We ran r2SCAN on RhAs4 (space group P21/c) and found that its d_NN(As–As) is 2.44 Å and its nearest-neighbour Rh–As distance is 2.50 Å.
We ran r2SCAN+rVV10 on amorphous 55Al2O3–45B2O3 (mol%) (remark: a learned potential made the glass) and found that its ⟨Z*⟩ of Al is 2.81 e, its ⟨Z*⟩ of B is 2.22 e and its ⟨Z*⟩ of O is -1.69 e.